yttrium scandium gallium nitride (YScGaN₃) [No. 156] / DFT-PBEsol / conventional cell volume (Z = 2): 139.0 Å³
antimony dioxide [No. 141] / DFT-r2SCAN / conventional cell volume (12 atoms): 183.8 Å³